Computed values

Mg7Sn intermetallic in I4/mmm by r2SCAN meta-GGA → Fermi-level DOS projected onto Sn 5s orbitals (per eV per Sn atom) 0.041, Fermi-level DOS projected onto Sn 5p orbitals (per eV per Sn atom) 0.30
ordered In0.5Ga4.5Sn in P4/mmm by r2SCAN meta-GGA → Fermi-level DOS projected onto In 5s orbitals (per eV per In atom) 0.10, Fermi-level DOS projected onto In 5p orbitals (per eV per In atom) 0.19, Fermi-level DOS projected onto Ga 4s orbitals (per eV per Ga atom) 0.090, Fermi-level DOS projected onto Ga 4p orbitals (per eV per Ga atom) 0.26, Fermi-level DOS projected onto Sn 5s orbitals (per eV per Sn atom) 0.070, Fermi-level DOS projected onto Sn 5p orbitals (per eV per Sn atom) 0.35
Ta3Ge2 in P4/mbm by r2SCAN meta-GGA → Fermi-level DOS projected onto Ta 5d orbitals (per eV per Ta atom) 0.75, Fermi-level DOS projected onto Ge 4s orbitals (per eV per Ge atom) 0.013, Fermi-level DOS projected onto Ge 4p orbitals (per eV per Ge atom) 0.11
Hf3Co8Pd intermetallic in R3m by r2SCAN meta-GGA → Fermi-level DOS projected onto Hf 5d orbitals (per eV per Hf atom) 0.55, Fermi-level DOS projected onto Co 3d orbitals (per eV per Co atom) 0.88, Fermi-level DOS projected onto Pd 4d orbitals (per eV per Pd atom) 0.30
barium bismuth selenide (Ba8Bi5Se) in I-4 by r2SCAN+rVV10 → Fermi-level DOS projected onto Ba 5d orbitals (per eV per Ba atom) 0.26, Fermi-level DOS projected onto Bi 6s orbitals (per eV per Bi atom) 0.005, Fermi-level DOS projected onto Bi 6p orbitals (per eV per Bi atom) 1.28, Fermi-level DOS projected onto Se 4p orbitals (per eV per Se atom) 0.058
Sr5Ag2Sn intermetallic in I4/mcm by r2SCAN meta-GGA → Fermi-level DOS projected onto Sr 4d orbitals (per eV per Sr atom) 0.44, Fermi-level DOS projected onto Ag 4d orbitals (per eV per Ag atom) 0.019, Fermi-level DOS projected onto Sn 5s orbitals (per eV per Sn atom) 0.013, Fermi-level DOS projected onto Sn 5p orbitals (per eV per Sn atom) 0.63
MgTi2CoIr2Al2 in P-4m2 by r2SCAN meta-GGA → Fermi-level DOS projected onto Ti 3d orbitals (per eV per Ti atom) 0.75, Fermi-level DOS projected onto Co 3d orbitals (per eV per Co atom) 0.49, Fermi-level DOS projected onto Ir 5d orbitals (per eV per Ir atom) 0.24, Fermi-level DOS projected onto Al 3p orbitals (per eV per Al atom) 0.27
strontium ruthenium gallium carbide (Sr2Ru2Ga2C) in C2/m by r2SCAN meta-GGA → Fermi-level DOS projected onto Sr 4d orbitals (per eV per Sr atom) 0.51, Fermi-level DOS projected onto Ru 4d orbitals (per eV per Ru atom) 0.77, Fermi-level DOS projected onto Ga 4s orbitals (per eV per Ga atom) 0.057, Fermi-level DOS projected onto Ga 4p orbitals (per eV per Ga atom) 0.54, Fermi-level DOS projected onto C 2p orbitals (per eV per C atom) 0.23
BaAl2Sn2 intermetallic in Pnma by r2SCAN meta-GGA → Fermi-level DOS projected onto Ba 5d orbitals (per eV per Ba atom) 0.11, Fermi-level DOS projected onto Al 3p orbitals (per eV per Al atom) 0.067, Fermi-level DOS projected onto Sn 5s orbitals (per eV per Sn atom) 0.017, Fermi-level DOS projected onto Sn 5p orbitals (per eV per Sn atom) 0.16
calcium rhodium zinc arsenide (Ca2Rh4ZnAs3) in P-4m2 by r2SCAN meta-GGA → Fermi-level DOS projected onto Ca 3d orbitals (per eV per Ca atom) 0.35, Fermi-level DOS projected onto Rh 4d orbitals (per eV per Rh atom) 0.53, Fermi-level DOS projected onto Zn 3d orbitals (per eV per Zn atom) 0.014, Fermi-level DOS projected onto As 4s orbitals (per eV per As atom) 0.033, Fermi-level DOS projected onto As 4p orbitals (per eV per As atom) 0.46
TiTa2Nb5 intermetallic in I4/mmm by r2SCAN meta-GGA → Fermi-level DOS projected onto Ti 3d orbitals (per eV per Ti atom) 1.74, Fermi-level DOS projected onto Ta 5d orbitals (per eV per Ta atom) 1.20, Fermi-level DOS projected onto Nb 4d orbitals (per eV per Nb atom) 1.27
Ca2Pt3InAl4 intermetallic in P-4m2 by r2SCAN meta-GGA → Fermi-level DOS projected onto Ca 3d orbitals (per eV per Ca atom) 0.43, Fermi-level DOS projected onto Pt 5d orbitals (per eV per Pt atom) 0.25, Fermi-level DOS projected onto In 5s orbitals (per eV per In atom) 0.044, Fermi-level DOS projected onto In 5p orbitals (per eV per In atom) 0.27, Fermi-level DOS projected onto Al 3p orbitals (per eV per Al atom) 0.49
ScSbTe in I4/mmm by r2SCAN+rVV10 → Fermi-level DOS projected onto Sc 3d orbitals (per eV per Sc atom) 0.083, Fermi-level DOS projected onto Sb 5s orbitals (per eV per Sb atom) 0.016, Fermi-level DOS projected onto Sb 5p orbitals (per eV per Sb atom) 0.13, Fermi-level DOS projected onto Te 5s orbitals (per eV per Te atom) 0.001, Fermi-level DOS projected onto Te 5p orbitals (per eV per Te atom) 0.089
cobalt iridium sulfide (Co8IrS8) in Fm-3m by r2SCAN meta-GGA → Fermi-level DOS projected onto Co 3d orbitals (per eV per Co atom) 0.46, Fermi-level DOS projected onto Ir 5d orbitals (per eV per Ir atom) 0.038, Fermi-level DOS projected onto S 3p orbitals (per eV per S atom) 0.096
thorium rhenium iodide (ThReI) in R-3m by r2SCAN+rVV10 → Fermi-level DOS projected onto Th 6d orbitals (per eV per Th atom) 0.60, Fermi-level DOS projected onto Th 5f orbitals (per eV per Th atom) 0.18, Fermi-level DOS projected onto Re 5d orbitals (per eV per Re atom) 0.50, Fermi-level DOS projected onto I 5p orbitals (per eV per I atom) 0.064
Mg4In4Sn5 intermetallic in I4/m by r2SCAN meta-GGA → Fermi-level DOS projected onto In 5s orbitals (per eV per In atom) 0.15, Fermi-level DOS projected onto In 5p orbitals (per eV per In atom) 0.32, Fermi-level DOS projected onto Sn 5s orbitals (per eV per Sn atom) 0.085, Fermi-level DOS projected onto Sn 5p orbitals (per eV per Sn atom) 0.45
vanadium telluride (V2Te3) in P-1 by r2SCAN meta-GGA → Fermi-level DOS projected onto V 3d orbitals (per eV per V atom) 0.44, Fermi-level DOS projected onto Te 5s orbitals (per eV per Te atom) 0.005, Fermi-level DOS projected onto Te 5p orbitals (per eV per Te atom) 0.12
lanthanum nickel arsenide (La2NiAs) in Cmcm by r2SCAN+rVV10 → Fermi-level DOS projected onto La 5d orbitals (per eV per La atom) 0.69, Fermi-level DOS projected onto La 4f orbitals (per eV per La atom) 0.055, Fermi-level DOS projected onto Ni 3d orbitals (per eV per Ni atom) 0.52, Fermi-level DOS projected onto As 4s orbitals (per eV per As atom) 0.006, Fermi-level DOS projected onto As 4p orbitals (per eV per As atom) 0.054
La2CoInSn intermetallic in P4/mmm by r2SCAN meta-GGA → Fermi-level DOS projected onto Sn 5p orbitals (per eV per Sn atom) 0.79
calcium palladium silicide (Ca2PdSi) in Amm2 by r2SCAN meta-GGA → Fermi-level DOS projected onto Ca 3d orbitals (per eV per Ca atom) 0.41, Fermi-level DOS projected onto Pd 4d orbitals (per eV per Pd atom) 0.23, Fermi-level DOS projected onto Si 3p orbitals (per eV per Si atom) 0.66
CoRh2Zn intermetallic in P4/mmm by r2SCAN meta-GGA → Fermi-level DOS projected onto Co 3d orbitals (per eV per Co atom) 0.81, Fermi-level DOS projected onto Rh 4d orbitals (per eV per Rh atom) 0.70, Fermi-level DOS projected onto Zn 3d orbitals (per eV per Zn atom) 0.016
Ti5Ge2Sb in I4/mcm by r2SCAN meta-GGA → Fermi-level DOS projected onto Ti 3d orbitals (per eV per Ti atom) 1.31, Fermi-level DOS projected onto Ge 4s orbitals (per eV per Ge atom) 0.009, Fermi-level DOS projected onto Ge 4p orbitals (per eV per Ge atom) 0.13, Fermi-level DOS projected onto Sb 5s orbitals (per eV per Sb atom) 0.014, Fermi-level DOS projected onto Sb 5p orbitals (per eV per Sb atom) 0.067
YMgZn intermetallic in Pnma by r2SCAN meta-GGA → Fermi-level DOS projected onto Y 4d orbitals (per eV per Y atom) 0.95, Fermi-level DOS projected onto Zn 3d orbitals (per eV per Zn atom) 0.011
Nb4NiSi in P4/mcc by r2SCAN meta-GGA → Fermi-level DOS projected onto Nb 4d orbitals (per eV per Nb atom) 0.99, Fermi-level DOS projected onto Ni 3d orbitals (per eV per Ni atom) 0.53, Fermi-level DOS projected onto Si 3p orbitals (per eV per Si atom) 0.065
zirconium cobalt phosphide (Zr2CoP2) in P6_3/mmc by r2SCAN meta-GGA → Fermi-level DOS projected onto Zr 4d orbitals (per eV per Zr atom) 0.31, Fermi-level DOS projected onto Co 3d orbitals (per eV per Co atom) 0.44, Fermi-level DOS projected onto P 3p orbitals (per eV per P atom) 0.054
Ag3Sn4 intermetallic in C2/m by r2SCAN meta-GGA → Fermi-level DOS projected onto Ag 4d orbitals (per eV per Ag atom) 0.072, Fermi-level DOS projected onto Sn 5s orbitals (per eV per Sn atom) 0.092, Fermi-level DOS projected onto Sn 5p orbitals (per eV per Sn atom) 0.51
barium rhodium iridium boride (BaRhIrB2) in I-4m2 by r2SCAN meta-GGA → Fermi-level DOS projected onto Ba 5d orbitals (per eV per Ba atom) 0.30, Fermi-level DOS projected onto Rh 4d orbitals (per eV per Rh atom) 0.21, Fermi-level DOS projected onto Ir 5d orbitals (per eV per Ir atom) 0.15, Fermi-level DOS projected onto B 2p orbitals (per eV per B atom) 0.16
BaMgPdAu in R3m by r2SCAN meta-GGA → Fermi-level DOS projected onto Ba 5d orbitals (per eV per Ba atom) 0.40, Fermi-level DOS projected onto Pd 4d orbitals (per eV per Pd atom) 0.093, Fermi-level DOS projected onto Au 5d orbitals (per eV per Au atom) 0.036
calcium lanthanum bismuth nitride (Ca2LaBiN) in P4/mmm by r2SCAN+rVV10 → Fermi-level DOS projected onto Ca 3d orbitals (per eV per Ca atom) 0.44, Fermi-level DOS projected onto La 5d orbitals (per eV per La atom) 1.03, Fermi-level DOS projected onto La 4f orbitals (per eV per La atom) 0.077, Fermi-level DOS projected onto Bi 6s orbitals (per eV per Bi atom) 0.019, Fermi-level DOS projected onto Bi 6p orbitals (per eV per Bi atom) 0.052, Fermi-level DOS projected onto N 2p orbitals (per eV per N atom) 0.026
Sc3MgZr2 intermetallic in P4/mmm by r2SCAN meta-GGA → Fermi-level DOS projected onto Sc 3d orbitals (per eV per Sc atom) 0.93, Fermi-level DOS projected onto Zr 4d orbitals (per eV per Zr atom) 1.13
Y6Ru2Al in Immm by r2SCAN meta-GGA → Fermi-level DOS projected onto Y 4d orbitals (per eV per Y atom) 0.83, Fermi-level DOS projected onto Ru 4d orbitals (per eV per Ru atom) 0.59, Fermi-level DOS projected onto Al 3p orbitals (per eV per Al atom) 0.42
La2Pt6SiB in I4mm by r2SCAN meta-GGA → Fermi-level DOS projected onto La 5d orbitals (per eV per La atom) 0.56, Fermi-level DOS projected onto La 4f orbitals (per eV per La atom) 0.074, Fermi-level DOS projected onto Pt 5d orbitals (per eV per Pt atom) 0.24, Fermi-level DOS projected onto Si 3p orbitals (per eV per Si atom) 0.33, Fermi-level DOS projected onto B 2p orbitals (per eV per B atom) 0.35